DFT results

orthorhombic Ca2N4WZn (#31) was studied in DFT-r2SCAN, where its energy above the hull (EAH) equals 58 meV/atom, its E_coh equals 5.05 eV/atom, its crystal density equals 5.29 g/cm3 and its heat of formation with spin-orbit effects included equals -0.947 eV/atom.

monoclinic LiNa4O8V3 (#12) was studied in r2SCAN+U shifted to the HSE06 gap, where its refractive index n for 589 nm light polarised normal to (001) equals 1.98, its real part of the refractive index at 589 nm with the electric field 5° off the b axis equals 2.30 and its index of refraction at 589 nm along a principal axis tilted 5° from a equals 2.76.

Within r2SCAN + spin-orbit coupling, holes in KBN2H6 (P21) (remark: The holes are so heavy that they may hop rather than move in bands, which the calculation assumes) is found to have a maximum power factor divided by relaxation time at 300 K of 15 ×10¹⁰ W/(m K² s), a maximum power factor divided by relaxation time at 600 K of 22 ×10¹⁰ W/(m K² s) and a maximum power factor divided by relaxation time at 900 K of 24 ×10¹⁰ W/(m K² s).

Within r2SCAN0, trigonal Li2NaP2Y (#164) is found to have a V/N of 17.4 Å³/atom.

orthorhombic SBT (#41) was studied in DFT-r2SCAN, where its DOS effective mass m_d* of the conduction band equals 1.1 m0, its conduction-band effective DOS at 300 K equals 2.9e+19 cm^-3, its energy of the next conduction band above the lowest one equals 0.10 eV, its hole effective mass equals 3.3 m0, its valence-band density-of-states effective mass equals 8.5 m0 and its effective density of states for holes at T = 300 K equals 6.2e+20 cm^-3.

tetragonal NbPt12Sn3 (#123) was studied in DFT-r2SCAN, where its Sn 5p PDOS per atom integrated over occupied states equals 2.5 and its centre of gravity of the occupied Sn 5p states with respect to the Fermi energy equals -5.66 eV.

SrAg5Zn7 (Imm2) was studied in DFT-r2SCAN, where its V/N equals 17.8 Å³/atom.

Within DFT-r2SCAN, tetragonal Al4Ca2Ge2Pt (#139) is found to have a shear elastic modulus of 50.4 GPa, an elastic modulus (E) of 124 GPa, a ν of 0.23, a crystal density of 4.89 g/cm3, a bulk modulus B of 76.1 GPa and a universal anisotropy of 0.17.

monoclinic HfPt2Y (#11) was studied in DFT-r2SCAN, where its product of resistivity and electron mean free path along the least favourable axis equals 28.7 ×10⁻¹⁶ Ω m².

Within DFT-r2SCAN, orthorhombic Ag3In2La (#65) is found to have a closest Ag–Ag contact distance of 2.83 Å, a minimum silver–indium bond distance d_min of 2.86 Å and a minimum lanthanum–silver bond distance d_min of 3.33 Å.

hexagonal Co3Nb2Si (#194) was studied in DFT-r2SCAN, where its shear elastic modulus equals 120 GPa, its elastic modulus (E) equals 304 GPa, its ν equals 0.26, its crystal density equals 8.58 g/cm3, its bulk modulus B equals 210 GPa and its universal anisotropy equals 0.23.

Within PBEsol+SOC, the (100) surface plane of tetragonal Cu2PrSn2 (#129) (slab thickness = 4.4 Å) is found to have a net magnetic moment μ of 0.45 μ_B/atom.

Within r2SCAN+rVV10 shifted to the HSE06 gap, monoclinic Br4CsSTa (#5) is found to have a threshold energy for direct absorption of 1 per micrometer of 3.32 eV, a computed energy difference ΔE (absorption onset minus band gap) of 0.25 eV, a threshold energy for direct absorption of 10 per micrometer of 3.85 eV, an α at 589 nm (direct transitions only) of 0.00 per μm and an ideal solar cell efficiency for a 0.5 μm thick absorber with direct absorption only of 2.0 %.

Ga substituting for Ge or Si at the SiO2/Si0.75Ge0.25(001) interface (1.66×10¹⁴ atoms/cm²) was studied in DFT-r2SCAN (remark: a nearly equal site gives another shift; an idealized interface; this method failed its lab check), where its ΔE_seg (Si0.75Ge0.25 bulk → interface) equals -0.06 eV.

hexagonal Au6K4S5 (#190) was studied in r2SCAN+rVV10 shifted to the HSE06 gap, where its computed energy difference ΔE (absorption onset minus band gap) equals 0.55 eV, its threshold energy for direct absorption of 10 per micrometer equals 3.36 eV, its α at 589 nm (direct transitions only) equals 0.00 per μm and its ideal solar cell efficiency for a 0.5 μm thick absorber with direct absorption only equals 8.6 %.

Electrons as charge carriers in monoclinic F2NaNbO2 (#14) was studied in r2SCAN + spin-orbit coupling, where its maximum power factor divided by relaxation time at 300 K equals 22 ×10¹⁰ W/(m K² s), its maximum power factor divided by relaxation time at 600 K equals 31 ×10¹⁰ W/(m K² s) and its maximum power factor divided by relaxation time at 900 K equals 37 ×10¹⁰ W/(m K² s).

The H interstitial (H_i) in tetragonal MgN2Zr (#141) was studied in DFT-HSE06, where its charge-state transition level (+1/0) referenced to the VBM equals 1.60 eV and its charge-state transition level (+1/0) under the CBM equals 0.00 eV.

amorphous C86B8H6 at 3.199 g/cm³ was studied in r2SCAN+rVV10 (remark: a learned potential made the glass; the glass is under strong stress), where its high-frequency dielectric constant ε_∞ equals 7.96 and its static dielectric constant κ equals 9.01.

Y2PtAl6 (P-3m1) was studied in DFT-r2SCAN, where its absorption cross section per unit volume of a small sphere in water from 400 to 700 nm equals 14 μm²/μm³ and its absorption cross section per unit volume of a small sphere in water from 700 to 1350 nm equals 4.8 μm²/μm³.

Within r2SCAN+rVV10, monoclinic Ba2GaOSb (#11) is found to have a highest lattice vibrational frequency of 517 cm⁻¹, a highest zone-centre LO frequency of 517 cm⁻¹, an average phonon frequency of 146 cm⁻¹, a Debye temperature from the mean phonon frequency of 281 K, a largest phonon DOS gap of 142 cm⁻¹ and a zero-point vibrational energy of 27.2 meV/atom.

triclinic C12H16Cl2N2Si (#2) was studied in r2SCAN+rVV10, where its elastic stiffness constant C11 equals 17.6 GPa, its elastic stiffness constant C12 equals 11.4 GPa, its elastic stiffness constant C13 equals 9.9 GPa, its elastic stiffness constant C22 equals 22.3 GPa, its elastic stiffness constant C23 equals 10.2 GPa and its elastic stiffness constant C33 equals 22.6 GPa.

Within DFT-r2SCAN, monoclinic AgBi2ClS3 (#11) is found to have a computed minimum direct band gap with spin-orbit coupling of 0.97 eV.

Within DFT-r2SCAN, interstitial N in amorphous Ga2O3 (mean over sites, Fermi level at the valence band's top, against N2 molecules) (remark: the same calculation in HSE06 failed its lab check; a learned potential made the glass) is found to have a formation energy in charge state +1 of 2.24 eV, a formation energy in charge state 0 of 3.60 eV, a formation energy in charge state -1 of 5.55 eV, a formation energy in charge state -2 of 7.67 eV and a formation energy in charge state -3 of 9.48 eV.

hexagonal silver cyanide (#183) was studied in rev-vdW-DF2, where its V/N equals 17.5 Å³/atom.